Simulation summary

Task: estimate the r2SCAN+rVV10 result for ordered K<sub>0.5</sub>Li<sub>0.5</sub>SbCl<sub>4</sub> (space group P-1).
Answer: energy above hull 58 meV/atom, cohesive energy 2.98 eV/atom, density 2.81 g/cm³ and formation energy with spin-orbit coupling -1.419 eV/atom

Q: What does r2SCAN+rVV10 give for Hg1 Se4 Sn1 Tl2 (space group I-42m)?
A: The energy above hull is 0.0 meV/atom, the cohesive energy is 2.90 eV/atom, the density is 7.76 g/cm³ and the formation energy with spin-orbit coupling is -0.402 eV/atom.
As measured, it has a density of 7.7871 g/cm³ (tetragonal, X-ray density).

Task: estimate the DFT (r2SCAN) result for Rb2ZnPu3O12 (space group R-3m).
Answer: energy above hull 61 meV/atom, cohesive energy 4.93 eV/atom, density 6.32 g/cm³ and formation energy with spin-orbit coupling -2.418 eV/atom

Task: estimate the r2SCAN+U result for Li4 Ni1 O6 W1 (space group C2).
Answer: energy above hull 21 meV/atom and density 5.67 g/cm³

Task: estimate the DFT (r2SCAN) result for Na2 O6 Po1 Zr1 (space group R-3).
Answer: energy above hull 28 meV/atom, cohesive energy 4.72 eV/atom, density 5.73 g/cm³ and formation energy with spin-orbit coupling -1.935 eV/atom

Q: What does r2SCAN+rVV10 give for Be1 Hg1 Te2 (space group Cm)?
A: The energy above hull is 35 meV/atom, the cohesive energy is 2.69 eV/atom, the density is 6.93 g/cm³ and the formation energy with spin-orbit coupling is -0.281 eV/atom.

Task: estimate the r2SCAN+rVV10 result for C<sub>9</sub>H<sub>14</sub>O<sub>6</sub> (space group P2<sub>1</sub>).
Answer: energy above hull 189 meV/atom, cohesive energy 4.61 eV/atom and density 1.62 g/cm³

Q: What does r2SCAN+U+rVV10 give for Cr2 Mg1 Mn4 O12 (space group C2)?
A: The energy above hull is 90 meV/atom and the density is 4.42 g/cm³.

Q: What does DFT (r2SCAN) give for Ba2Hg(BO3)2 (space group C2/m)?
A: The energy above hull is 18 meV/atom, the cohesive energy is 5.58 eV/atom, the density is 6.27 g/cm³ and the formation energy with spin-orbit coupling is -2.489 eV/atom.

Q: What does DFT (r2SCAN) give for BaAs2O6 (space group C2/c)?
A: The energy above hull is 10 meV/atom, the cohesive energy is 4.66 eV/atom and the density is 4.96 g/cm³.

Task: estimate the r2SCAN+rVV10 result for Hg1 In1 S1 (space group C2/m).
Answer: energy above hull 82 meV/atom, cohesive energy 2.54 eV/atom, density 6.95 g/cm³ and formation energy with spin-orbit coupling -0.367 eV/atom

Q: What does r2SCAN+U give for Ba2CeSbO6 (space group C2/m)?
A: The energy above hull is 0.0 meV/atom and the density is 6.59 g/cm³.

Q: What does DFT (r2SCAN) give for Eu1 F6 Ga1 (space group Fm-3m)?
A: The energy above hull is 58 meV/atom, the cohesive energy is 4.68 eV/atom and the density is 4.00 g/cm³.

Q: What does r2SCAN+U give for Bi2MgMnO6 (space group R3)?
A: The energy above hull is 11 meV/atom, the density is 8.24 g/cm³ and the formation energy with spin-orbit coupling is -1.775 eV/atom.

Task: estimate the r2SCAN+rVV10 result for C16H14O4 (space group Cc).
Answer: energy above hull 235 meV/atom, cohesive energy 5.12 eV/atom and density 1.47 g/cm³

Task: estimate the DFT (r2SCAN) result for Al1 Ba1 Bi1 O4 (space group P2<sub>1</sub>/m).
Answer: energy above hull 86 meV/atom, cohesive energy 5.25 eV/atom, density 5.91 g/cm³ and formation energy with spin-orbit coupling -2.437 eV/atom